We ran r²SCAN on SrIr2In5 (space group Immm) and found that its mean Bader basin volume V_Bader of Sr is 21.1 Å³, its mean Bader basin volume V_Bader of Ir is 27.1 Å³ and its mean Bader basin volume V_Bader of In is 22.4 Å³.
When La₂FeNiSi₂ (space group P4̄m2) (double counting: fixed, kelvin: 600) is calculated with PBEsol+DMFT at 600 K with a fixed double counting, the spectral weight on magnetic ions normalised to the total at the poorer edge of the DMFT energy gap, assigned 0 if there is no gap or a broad band sets it is 0.00 %.
We ran r²SCAN on AgAu₆Sn (space group Amm2) and found that its partial DOS of Ag 4d states at EF per eV and Ag atom is 0.053, its partial DOS of Au 5d states at EF per eV and Au atom is 0.092, its partial DOS of Sn 5s states at EF per eV and Sn atom is 0.12 and its partial DOS of Sn 5p states at EF per eV and Sn atom is 0.50.
We ran G0W0@r²SCAN (with r²SCAN's spin-orbit coupling added) on ZrP₂O₇ (space group Pnnm) and found that its smallest direct bandgap in single-shot GW (G₀W₀) with spin–orbit effects is 7.69 eV and its theoretical G0W0+SOC direct–fundamental gap difference is 0.00 eV.
We ran r²SCAN+rVV10 on HgC₃NH₄Cl₂ (space group P1̄) and found that its rigidity modulus is 6.3 GPa, its tensile modulus is 16.6 GPa, its Poisson's coefficient ν is 0.31, its mass per unit volume is 3.63 g/cc, its K is 13.7 GPa and its universal anisotropy factor AU is 2.8.
When WRh₆Zn₅ (space group Cmmm) is calculated with r²SCAN, the ρλ figure of merit along the worst transport axis is 21.2 ×10⁻¹⁶ Ω m².
We ran r²SCAN + SOC on electrons in Sr2Nb2O7 (space group Cmc21) and found that its max. power factor/τ (T = 300 K) is 5.7 ×10¹⁰ W/(m K² s), its max. power factor/τ (T = 600 K) is 15 ×10¹⁰ W/(m K² s) and its max. power factor/τ (T = 900 K) is 25 ×10¹⁰ W/(m K² s).
We ran r²SCAN on Ti₃Pd₂PtGe₂Si (space group Amm2) (+2% strain applied along the [001] axis) and found that its d_max from Pd to its first coordination shell is 2.511 Å and its average Poisson strain is -0.689 %.
When CePt₃Al₅ (space group Pnma) is calculated with r²SCAN, the DOS at EF with SOC is 0.44 per eV per atom.
When Y₃Ru₂Ge (space group P4/mmm) is calculated with r²SCAN, the Ge 4p electron count per atom (filled states) is 2.9 and the centroid of the occupied Ge 4p PDOS (EF = 0) is -2.48 eV.
When Hf₅Rh₃ (space group P4/mmm) is calculated with r²SCAN, the DOS at EF is 0.66 per eV per atom.
When n-type conduction in ordered Ba₀.₇₅Sr₀.₂₅MoO₄ (space group P1) is calculated with HSE06 + SOC, the max. power factor/τ (T = 300 K) is 6.2 ×10¹⁰ W/(m K² s).
When Cd₆S₅Te (space group R3) (+0.5% strain applied along the [11̄00] axis) is calculated with EV93, the directional harmonic mean hole mass ⟨1/mh*⟩⁻¹ is 0.555 m_e.
We ran Boltzmann equation in PET-MAD, on a structure that the potential relaxed and DFT didn't on Ag2CdSiTe4 (space group I-42m) (temperature: 300) and found that its Tr(κL)/3 at 300 K (BTE, ML interatomic potential) is 1.37 W/mK, its BTE-calculated κ_latt in the direction of easiest heat flow at 300 K (ML interatomic potential) is 1.40 W/mK, its phonon thermal conductivity κph in the direction where it is lowest, from the Boltzmann equation with an ML potential at 300 K is 1.31 W/mK, its κL anisotropy (max/min) at 300 K from the phonon BTE with an ML potential is 1.07, its average isotopically pure lattice thermal conductivity at 300 K (BTE, machine-learning potential) is 1.39 W/mK and its mean frequency-normalised phonon linewidth at 300 K from MLIP-based Boltzmann transport is 3.82 %.
When MoPdPt6 (space group P4/mmm) is calculated with r²SCAN, the average interband ε₂ between 800 and 2500 nm is 90.
When Cu₁₀ZnFe₄Sn₅S₂₀ (space group I4̄2m) is calculated with r²SCAN, the spacing between the uppermost valence band and the next one of like spin is 0.00 eV.
We ran SevenNet-l3i5 (machine-learned potential) on CrBiS₂ (space group R3̄m) and found that its formation energy from the elements is -0.5 eV per atom.
We ran r²SCAN on Ag₂Te₂Se (space group C2/m) (+3.6% shear deformation between [100] and [010]) and found that its theoretical band gap Eg is 0.0 eV.
When Na_Cd-Cl_Te in zinc-blende CdTe (space group F4̄3m) is calculated with r²SCAN, the energy of the lowest-lying structure found with net charge 0 and pair distance 5.44 Å, referenced to the closest pair is 0.65 eV.
When a self-localized hole in black ZnP₂ is calculated with r²SCAN (remark: no self-trapped carrier was found), the trapping energy E_trap is 0.00 eV.
When Pd3Sn on 3C-SiC(001) is calculated with r²SCAN with HSE06 band edges (remark: this method failed its lab check), the n-type Schottky barrier height is 0.82 eV and the p-type Schottky barrier height is 1.40 eV.
We ran HSE06 on NaLi₄ReO₆ (space group C2/m) and found that its theoretical band gap Eg is 3.7 eV.
We ran r²SCAN+U+rVV10 on KMnBr3 (space group Pnma) (at 300 K) and found that its median mean free path of heat-carrying phonons is 7.1 nm, its median vg of heat-carrying phonons is 1.5 km s⁻¹ and its median relaxation time of heat-carrying phonons is 4.4 ps.
We ran r²SCAN on Co₂RhIr₂ (space group P3̄m1) and found that its real part of the dielectric function at 633 nm is -26 and its imaginary part of the relative permittivity at 633 nm is 33.